Simulation summary

- V7Te in Im-3m: r²SCAN, for its lowest face surface energy 1.28 J m-2, electron work function 3.78 eV